At the DFT-r2SCAN level, NaInC₂O₆ [R-3] shows an E_above_hull of 0.0 meV/atom, a cohesive energy (E_coh) of 5.31 eV/atom and a density of 3.83 g/cm³.

According to DFT-r2SCAN, Sc₂Lu₄C₃S₃ [C2/c] has an E_above_hull of 23 meV/atom, a cohesive energy (E_coh) of 6.29 eV/atom and a density of 7.60 g/cm³.

At the r2SCAN+rVV10 level, Al₂MnTe₄ [I-4] shows an E_above_hull of 0.0 meV/atom, a cohesive energy (E_coh) of 3.55 eV/atom, a density of 4.67 g/cm³ and a heat of formation with spin-orbit effects included of -0.540 eV/atom.

At the DFT-r2SCAN level, IrNaKF₆ [P312] shows an E_above_hull of 22 meV/atom, a cohesive energy (E_coh) of 3.96 eV/atom, a density of 4.00 g/cm³, a heat of formation with spin-orbit effects included of -2.396 eV/atom and a cohesive energy per atom with spin-orbit coupling (SOC) of 3.91 eV/atom.

At the DFT-r2SCAN level, HfZnN₂ [I-42d] shows an E_above_hull of 86 meV/atom, a cohesive energy (E_coh) of 5.44 eV/atom, a density of 8.40 g/cm³ and a heat of formation with spin-orbit effects included of -1.088 eV/atom.

At the DFT-r2SCAN level, Zn₃SrBa₂F₁₂ [R-3m] shows an E_above_hull of 70 meV/atom, a cohesive energy (E_coh) of 4.51 eV/atom and a density of 4.99 g/cm³.

At the r2SCAN+rVV10 level, NbCs₃Br₇ [Cm] shows an E_above_hull of 91 meV/atom, a cohesive energy (E_coh) of 3.36 eV/atom and a density of 4.05 g/cm³.

According to r2SCAN+U, MoFe₂Sr₃O₉ [P-3m1] has an E_above_hull of 0.0 meV/atom and a density of 5.54 g/cm³.